Computed values

With r2SCAN+rVV10, we obtain for Fd-3m PrMg2(100) on Fm-3m VN(100) an ideal work of separation (W_sep) of 1.51 J/m², a shortest nearest-neighbor distance across the interface of 2.21 Å and a contact potential difference of -0.69 eV.